Simulation summary

compound; space group; system; theory; remark; result
Al4NP2As; Pmm2; -; r2SCAN0; -; theoretical lowest direct bandgap 2.482 eV
monoclinic Ra1 S2; C2/c; -; PBEsol; -; formation enthalpy -1.4 eV/atom
tetragonal Ga1 Mg2 Ti1; P4/mmm; -; r²SCAN; -; "Ti 3d electron count per atom (filled states) 3.2; mean energy of the filled titanium 3d states measured from the Fermi level -1.26 eV; Ga 4s electron count per atom (filled states) 1.5; mean energy of the filled gallium 4s states measured from the Fermi level -6.50 eV; Ga 4p electron count per atom (filled states) 3.3; mean energy of the filled gallium 4p states measured from the Fermi level -2.49 eV"
tetragonal Ag1 B1 Se2; I-42d; -; PBEsol, with the gap widened to HSE06's; -; "ε_∞ (scissor-corrected to the HSE06 gap) 7.7; static permittivity ε_s (HSE06-corrected band gap) 10.1"
tetragonal Ag4 As3 Ba2 Bi1; P-4m2; neutral Bi-on-As antisite defect (Bi_As) (5-fold site), 30-atom supercell, elemental reference states; HSE06; doubtful: it includes the strain energy of another functional's geometry; formation energy E_f 0.5 eV
monoclinic Pu2 S6 Tl3 Y1; C2/m; -; r2SCAN+rVV10 shifted to the HSE06 gap; -; "theoretical absorption onset relative to the band gap 0.00 eV; threshold energy for direct absorption of 10 per micrometer 3.59 eV; coefficient of direct absorption for 589 nm light 0.00 per μm; η_max of an ideal 0.5 μm thick solar cell (direct transitions only) 11.8 %"
trigonal Cr2 Ge2 Ni2 O9; P-3c1; (01-12) slab; r2SCAN+U; -; E_surf 1.5 J/m^2
TlIrCl6; C2; -; r2SCAN+rVV10; -; "theoretical min. direct gap 1.48 eV; theoretical E_g^SOC 1.30 eV"
tetragonal Al5 Mo1 Rh1 W1; P4/mmm; Cd at the Al position (Cd_Al) (next to 6 Al, 2 Mo, 2 Rh and 2 W), substituted fraction x = 1/20; PBEsol; -; substitution energy 1.4 eV
tetragonal Ni2 Pd9 Zn1; P4/mmm; -; r²SCAN; -; "mean Bader charge on nickel atoms 0.36 e; mean Bader charge on palladium atoms -0.15 e; mean Bader charge on zinc atoms 0.58 e"
orthorhombic Fe4 Mn1 Ni4 Pt3; Pmmm; -; PBEsol; -; "longitudinal sound speed in the polycrystalline material 5.172 km/s; v_t (polycrystal) 2.799 km/s; Debye temperature derived from elastic moduli 404.3 K"
orthorhombic S4 Sr1 Y2; Pnma; -; r²SCAN; -; "C44 41.2 GPa; C55 26.5 GPa; C66 31.2 GPa"
hexagonal Nb1 Ru2; P-6m2; -; PBEsol; -; volume per atom 15 A^3/atom
Nb3SBr7; P3m1; -; r2SCAN+rVV10; -; "pressure derivative of the band gap 2.9 meV/GPa; theoretical slope of E_g versus the natural logarithm of volume -0.08 eV; theoretical derivative of the smallest direct gap with respect to ln V -0.15 eV; modulus of hydrostatic compression 28.2 GPa"
BaNi2N4; Cmmm; -; r²SCAN; metallic, and in good metals electrons carry most of the heat; "bulk-to-shear modulus ratio 2.22; v_l 5.37 km/s; speed of sound (transverse waves) 2.85 km/s; average sound velocity 3.19 km/s; Debye temperature θ_D 385 K; minimum lattice thermal conductivity κ_min 1.0 W/(m·K)"
triclinic Na4Cu(P3O9)2·4H2O; P-1; -; r²SCAN; -; incompressibility 36 GPa
Pd7Se4 (110) [P2_12_12] on Cd (0001) [P6_3/mmc]; -; -; r2SCAN+rVV10; -; "work of separation 1.80 J/m^2; d_min (film–substrate) 2.61 angstrom"
rhombohedral As1 Ga1 S1 Zn1; R3m; -; PBEsol; -; "lowest optical phonon frequency at Γ (imaginary shown as negative) 63.55 cm⁻¹; directionally averaged lattice thermal conductivity κ_L at room temperature 20.44 W/(m·K); lattice contribution to the thermal conductivity normal to the c axis at room temperature 21.07 W/(m·K); orientation-averaged phonon thermal conductivity at room temperature for isotopically pure material 21.00 W/(m·K)"
monoclinic In1 Mo1 O6 Sr2; P2_1/c; -; r2SCAN+U; -; formation enthalpy -2.6 eV/atom
trigonal Ba1 O2 Zn1; P3_121; Li at the Zn position (Li_Zn); DD-RSH-CAM; further charges may be stable; "(+1/−1) defect level above the top of the valence band 1.67 eV; (+1/−1) defect level below the bottom of the conduction band 3.77 eV"
monoclinic Cl3 K1 Mn1; P2_1/m; neutral interstitial F (F_i), 30-atom supercell, elemental reference states; PBEsol; not the ground state; formation energy E_f -2.7 eV
orthorhombic Ba2 Sn5 Zn3; Ibam; -; r²SCAN; -; "Drude plasma energy ħΩ_p 4.24 eV; RMS Fermi velocity 8.07 ×10⁵ m/s; ρλ 23.8 ×10⁻¹⁶ Ω m²; minimum plasma frequency 1.88 eV; maximum plasma energy ħω_p 5.09 eV; ρ_0λ along the best axis 17.1 ×10⁻¹⁶ Ω m²"
trigonal Cu2 Os1 Sc3; P-3m1; -; r²SCAN; -; "density ρ 7.47 g/cm^3; E_hull (compound itself excluded from the hull) -2 meV/atom; crystal binding energy relative to isolated atoms 5.04 eV/atom; density of states at the Fermi level 0.64 per eV per atom"
rhombohedral Cd1 Pb1 S1 Te1; R3m; (0001) biaxial strain, ε = +1.5%; MACE-MPA-0 (machine-learned potential); -; volume per atom 28 A^3/atom